{"formula": "BaSr3O4", "sg": "Pm-3m", "xc": "PET-OMAD-S (machine-learned potential)", "G_VRH [GPa]": 50.16, "Young's modulus (Voigt–Reuss–Hill average) [GPa]": 125.6, "maximum zone-centre vibrational frequency of the computational cell [cm^-1]": 300.8, "energy of mixing ΔE_mix (reference states: SrO and BaO, both in space group Fm-3m) [meV per atom]": 43.80, "Poisson's ratio from the Hill-averaged bulk and shear moduli": 0.252, "polycrystalline longitudinal elastic wave velocity vl [km s⁻¹]": 5.313}